First-principles data

Formula, Space group, Method, Remark, Result
Cr2F8MnZn, No. 12, r2SCAN, not the ground state, unit-cell volume (Z = 2) 302.2 Å³
AlFe14Sn, No. 65, CHGNet 0.3.0 (machine-learned potential), -, unit-cell volume 390.1 Å³; number of atoms in the cell 32
AuInTe4, No. 2, HSE06, doubtful, cell volume (Z = 1) 185.5 Å³
alpha-V2O5, Pmmn, vdW-DF-cx, -, conventional cell volume (14 atoms) 177.8 Å³
hexagonal La2O3, -, PBEsol+D3, -, conventional cell volume (5 atoms) 79.11 Å³
NiAs-type NiTe, No. 194, PBE, -, unit cell volume (4 atoms) 75.89 Å³
Al2Mg3S6, No. 146, r2SCAN, -, conventional cell volume (hexagonal axes) 756.7 Å³; number of atoms in the cell 33
4H diamond (C), No. 194, PBE, -, unit cell volume (8 atoms) 45.67 Å³; volume per atom 5.709 Å³